DFT results

| crystal | symmetry | theory | conventional cell volume [Å³] | number of formula units Z | volume per atom [Å³] |
|---|---|---|---|---|---|
| magnesium thioaluminate (MgAl2S4) | I-4 | r2SCAN+rVV10 | 305.1 | 2 | 21.79 |